Computed values

formula & symmetry & functional & result \\
\hline
Rb2GaB5O10·4H2O & #20 & r2SCAN & DOS effective mass m_d* of the conduction band 0.58 m_0; conduction band effective density of states N_c at 300 K 1.1e+19 per cm³; CB1–CB2 separation 0.47 eV; hole eff. mass 11 m_0; hole DOS mass m_dh 7.9 m_0; effective density of states in the valence band at 300 K 5.6e+20 per cm³ \\
K2CaH3F & Immm & r2SCAN & DOS effective mass m_d* of the conduction band 1.7 m_0; conduction band effective density of states N_c at 300 K 5.5e+19 per cm³; CB1–CB2 separation 1.28 eV; hole eff. mass 2.4 m_0; hole DOS mass m_dh 4.7 m_0; effective density of states in the valence band at 300 K 2.5e+20 per cm³ \\
Ba1 Ge3 O10 Sc2 & #11 & r2SCAN & DOS effective mass m_d* of the conduction band 0.57 m_0; conduction band effective density of states N_c at 300 K 1.1e+19 per cm³; CB1–CB2 separation 0.59 eV; hole eff. mass 7.5 m_0; hole DOS mass m_dh 8.2 m_0; effective density of states in the valence band at 300 K 5.9e+20 per cm³ \\
bismuth oxyfluoride & #57 & r2SCAN & DOS effective mass m_d* of the conduction band 0.56 m_0; conduction band effective density of states N_c at 300 K 1e+19 per cm³; CB1–CB2 separation 0.88 eV; hole eff. mass 3.0 m_0; hole DOS mass m_dh 5.0 m_0; effective density of states in the valence band at 300 K 2.8e+20 per cm³ \\
Rb2NaScI6 & Fm-3m & r2SCAN+rVV10 & DOS effective mass m_d* of the conduction band 9.0 m_0; conduction band effective density of states N_c at 300 K 6.8e+20 per cm³; CB1–CB2 separation 0.00 eV; hole eff. mass 1.2 m_0; hole DOS mass m_dh 4.9 m_0; effective density of states in the valence band at 300 K 2.8e+20 per cm³ \\
C5H6O3 & #14 & r2SCAN+rVV10 & DOS effective mass m_d* of the conduction band 15 m_0; conduction band effective density of states N_c at 300 K 1.5e+21 per cm³; CB1–CB2 separation 0.00 eV; hole eff. mass 8.0 m_0; hole DOS mass m_dh 9.8 m_0; effective density of states in the valence band at 300 K 7.7e+20 per cm³ \\
Cl7 Mn2 Na2 & #12 & r2SCAN+U+rVV10 & DOS effective mass m_d* of the conduction band 6.0 m_0; conduction band effective density of states N_c at 300 K 3.7e+20 per cm³; gap to the next-higher conduction band in the same spin channel 3.17 eV; hole eff. mass 3.2 m_0; hole DOS mass m_dh 5.2 m_0; effective density of states in the valence band at 300 K 3e+20 per cm³ \\
Be1 F6 Ho1 K1 & #11 & r2SCAN & DOS effective mass m_d* of the conduction band 0.64 m_0; conduction band effective density of states N_c at 300 K 1.3e+19 per cm³; CB1–CB2 separation 0.72 eV; hole eff. mass 8.9 m_0; hole DOS mass m_dh 7.1 m_0; effective density of states in the valence band at 300 K 4.7e+20 per cm³ \\